Calculated properties

At the DFT-r2SCAN level, HfGd2O5 (Pnma, #62) (at 600 K) shows a frequency below which phonons contribute 50% of κ_L of 45 cm-1 and a frequency below which phonons contribute 90% of κ_L of 140 cm-1.

At the phonons at Γ and the response to a field (r2SCAN+U) level, LiCuV2O6 (R3) (temperature: 300, bands: hse06, carriers: electrons, doping: 19) shows a total (electronic + ionic) dielectric constant passed to AMSET of 26.2 and an effective polar phonon energy of 57 meV.